Calculated properties

## Ce3Pu2O9 [I-4m2]
r²SCAN+U results
plutonium site moment: 4.02 μB